compound & space group & method & C_V at 298 K (harmonic, r²SCAN+U) [J/(mol K)] & measured \\
\hline
monoclinic TiLi2O3 & - & r2SCAN+U, harmonic, at constant volume & 111.0 & heat capacity = 26.26 cal/(mol K) (298 K) \\
MoLi4O5 & P-1 & r2SCAN+U, harmonic, at constant volume & 185 & - \\